Computed values

When Sc5Zn2Ga5 (space group Immm) is calculated with r2SCAN, the avg. Bader vol. (Sc) is 12.5 Å3, the avg. Bader vol. (Zn) is 18.4 Å3 and the avg. Bader vol. (Ga) is 24.2 Å3.
When monoclinic C6Cl10 (space group P21/c) is calculated with r2SCAN+rVV10, the avg. Bader vol. (C) is 7.7 Å3 and the avg. Bader vol. (Cl) is 27.2 Å3.
When monoclinic Cl2EuH6N2 (space group C2/m) is calculated with r2SCAN+rVV10, the avg. Bader vol. (Eu) is 20.6 Å3, the avg. Bader vol. (N) is 19.9 Å3, the avg. Bader vol. (H) is 4.1 Å3 and the avg. Bader vol. (Cl) is 36.5 Å3.
When Sc2SnAs (space group Cmcm) is calculated with r2SCAN, the avg. Bader vol. (Sc) is 12.1 Å3, the avg. Bader vol. (Sn) is 32.2 Å3 and the avg. Bader vol. (As) is 32.8 Å3.
We ran r2SCAN on tetragonal ordered Hf2.5Ti0.5Zn2 (space group P4/mmm) and found that its avg. Bader vol. (Hf) is 18.2 Å3, its avg. Bader vol. (Ti) is 14.8 Å3 and its avg. Bader vol. (Zn) is 19.1 Å3.
We ran r2SCAN on tetragonal AgBPdPt2 (space group P4/mmm) and found that its avg. Bader vol. (Pd) is 15.4 Å3, its avg. Bader vol. (Pt) is 17.9 Å3, its avg. Bader vol. (Ag) is 16.0 Å3 and its avg. Bader vol. (B) is 5.6 Å3.
We ran r2SCAN+rVV10 on cubic AlTa4Te8 (space group F-43m) and found that its avg. Bader vol. (Al) is 8.9 Å3, its avg. Bader vol. (Ta) is 16.3 Å3 and its avg. Bader vol. (Te) is 34.0 Å3.
When triclinic C12H14N2O6P2Zn (space group P-1) is calculated with r2SCAN+rVV10, the avg. Bader vol. (N) is 12.9 Å3, the avg. Bader vol. (H) is 5.4 Å3, the avg. Bader vol. (Zn) is 10.0 Å3, the avg. Bader vol. (C) is 10.2 Å3, the avg. Bader vol. (P) is 3.4 Å3 and the avg. Bader vol. (O) is 16.8 Å3.
We ran r2SCAN on orthorhombic AlCa3Mg (space group Cmcm) and found that its avg. Bader vol. (Ca) is 19.0 Å3, its avg. Bader vol. (Mg) is 42.6 Å3 and its avg. Bader vol. (Al) is 54.8 Å3.
When cubic MoV3 (space group Fm-3m) is calculated with r2SCAN, the avg. Bader vol. (V) is 12.0 Å3 and the avg. Bader vol. (Mo) is 19.6 Å3.
We ran r2SCAN on monoclinic Pd8Se2Te (space group C2/m) and found that its avg. Bader vol. (Pd) is 16.6 Å3, its avg. Bader vol. (Te) is 19.6 Å3 and its avg. Bader vol. (Se) is 16.0 Å3.
When orthorhombic Ba3BiCl3O3 (space group Pnma) is calculated with r2SCAN+rVV10, the avg. Bader vol. (Ba) is 25.6 Å3, the avg. Bader vol. (Bi) is 30.0 Å3, the avg. Bader vol. (O) is 16.6 Å3 and the avg. Bader vol. (Cl) is 31.7 Å3.